Computed values

| compound | space group | case | method | remark | result |
|---|---|---|---|---|---|
| ullmannite-type IrSbSe | - | (210) facet, top layer Sb, then Ir, from the bulk band edges | r²SCAN | - | surface electron affinity 3.94 eV |
| AlInS2Se | Cc | - | GGA-PBEsol | doubtful | hole mass (harmonic mean over directions) 2.567 m_e |
| MnCo | P3̄m1, trigonal | - | PET-OMat-S (machine-learned potential) | - | volume 10.5 Å³/atom |
| VMo₃Ga₂C₂ | P3m1, trigonal | - | r²SCAN | - | shear modulus 109 GPa; Young's modulus 277 GPa; Poisson ratio 0.27; density 8.10 g/cm³; hydrostatic bulk modulus 195 GPa; universal anisotropy index 0.53 |
| YNiBC | P4/nmm | (001) surface, no spin | GGA-PBEsol | - | work function 3.18 eV |
| LaSnS | P4/nmm | - | r2SCAN+rVV10 | - | interband ε2 (3 eV) 7.9; interband ε2 (5 eV) 7.8 |
| V3WIr6 | P21/m | - | r²SCAN | - | states at Fermi level with spin-orbit coupling 0.66 per eV per atom; cohesive energy with spin-orbit coupling 6.46 eV/atom |
| Co₂(AsO₄)Cl | P2₁/m, monoclinic | - | HSE | - | sizes of the largest moments within atomic spheres (Co) 2.61 μB |
| C₁₀H₂₃NOZn | P1̄, triclinic | - | r2SCAN+rVV10 | - | field gradient Vzz (N) -9.38 ×10²¹ V/m²; field gradient's asymmetry (N) 0.03; quadrupole coupling size (N) 4.64 MHz; highest NQR line (N) 3.51 MHz; field gradient Vzz (Zn) -13.3 ×10²¹ V/m²; field gradient's asymmetry (Zn) 0.22 |
| Rb₂KNiF₆ | I4/mmm, tetragonal | - | r2SCAN+U | has imaginary modes | most imaginary phonon frequency -29 cm-1; highest phonon frequency 667 cm-1; highest longitudinal phonon frequency at gamma 667 cm-1 |
| Pb2CdSeTe2 | P3m1 | neutral Te vacancy (next to 3 Cd and 3 Pb), 24-atom cell, from the pure elements | HSE | doubtful: it includes the strain energy of another functional's geometry | formation energy 2.08 eV |
| CdZnTe2 | Cm | electrons | HSE06 + spin-orbit coupling | - | highest power factor over relaxation time (with a coefficient of at least 100 microvolt per K, 900 K) 6.4 ×10¹⁰ W/(m K² s) |
| Ca2MgPd3Sn4 | P-4m2 | - | r²SCAN | - | elastic constant (C11) 89.5 GPa; elastic constant (C12) 51.6 GPa; elastic constant (C13) 71.3 GPa; elastic constant (C33) 107 GPa; elastic constant (C44) 19.1 GPa; elastic constant (C66) 24.4 GPa |
| Ca₆Mg₅Sn | Cmmm, orthorhombic | - | r²SCAN | - | colour CIELAB (L*) 82; colour CIELAB (a*) 0.00; colour CIELAB (b*) 4; colour CIELAB (C*) 4 |
| C18H11F | P21 | - | r2SCAN+rVV10 | - | energy above hull 279 meV/atom; cohesive energy 5.45 eV/atom; density 1.35 g/cm³ |
| I4/m Ti5Te4(110) on I4/mmm Ba2ZrO4(110) | - | - | r2SCAN+rVV10 | this method failed a lab check: work of separation | work of separation 0.976 J/m² |